Os3As4Te2 [P21/c, No. 14] by r2SCAN+rVV10 → formation energy -0.28 eV atom⁻¹